DFT results

We ran DFT-PBE on PaRh6As4 (space group P-6m2) and found that its unit cell volume (11 atoms) is 175.8 Å³. We ran HSE06+D3(BJ) on C8H4As2 (space group P21/c) and found that its cell volume V is 402.7 Å³ and its number of formula units Z is 2. When Ba2CdO3 (space group Immm) is calculated with DFT-r2SCAN, the unit cell volume (12 atoms) is 226.1 Å³. We ran r2SCAN+rVV10 on In2C4As2N2H16Se7 (space group C2/c) and found that its cell volume V (Z = 4) is 1991 Å³. When YInGa2O6 (space group R3) is calculated with revPBE, the cell volume V (hexagonal axes, Z = 3) is 370.1 Å³ and the volume per atom is 12.34 Å³. When FeIr (space group I41/amd) is calculated with DFT-r2SCAN, the unit cell volume (Z = 4) is 105.8 Å³. When MoNi7 (space group Fm-3m) is calculated with DFT-PBEsol, the cell volume (Z = 4) is 350.7 Å³. When Cs2AgAuTiS4 (space group C222) is calculated with rVV10, the volume of the conventional unit cell (18 atoms) is 502.0 Å³. When MgGa5 (space group R32) is calculated with DFT-HSE06, the cell volume (hexagonal axes, Z = 3) is 336.5 Å³. We ran SevenNet-0 (machine-learned potential) on CoPd (space group Pmma) and found that its unit cell volume is 53.85 Å³ and its number of formula units Z is 2. When CaCu5-type LaCu5 is calculated with DFT-PBEsol, the unit cell volume (6 atoms) is 91.20 Å³. When Mg2ZnO3 (space group Pnma) is calculated with r2SCAN+rVV10, the cell volume (24 atoms) is 224.4 Å³ and the volume per atom is 9.350 Å³. When WMoTe4 (space group P-6m2) is calculated with rev-vdW-DF2, the unit cell volume is 152.5 Å³ and the number of formula units Z is 1. When Bi2Si3Se9 (space group P63/m) is calculated with SevenNet-0+D3(BJ) (machine-learned potential), the unit cell volume (Z = 2) is 825.5 Å³. We ran DFT-HSE06 on ordered Ga0.75Al0.25P0.25As0.75 (space group P3m1) and found that its unit cell volume (8 atoms) is 178.3 Å³ and its volume per atom is 22.29 Å³. When V2CAs2 (space group C2/m) is calculated with BEEF-vdW, the volume of the conventional unit cell (10 atoms) is 153.5 Å³.